compound & symmetry & case & functional & mean fractional linewidth ⟨Γ/ω⟩ at T = 300 K from the phonon BTE (r2SCAN, one element assigned a different mass) [%] & wave-like tunneling fraction of the lattice thermal conductivity at 300 K from the Boltzmann transport equation in r2SCAN with the mass of one element altered [%] & four-phonon contribution to the total scattering rate of heat-carrying phonons at 300 K with one element's mass modified (BTE, r2SCAN) [%] & κ-weighted median phonon MFP at 300 K with mass substitution on one element (Boltzmann transport, r2SCAN meta-GGA) [nm] \\
\hline
monoclinic Li$_{2}$NiSnO$_{4}$ & P2/m & temperature: 300, grain: 20, mass of: Li, mass: 1.0 & Boltzmann equation in r²SCAN, with Li's mass set to 1 & 6.50 & 8.56 & 21.5 & 12.3 \\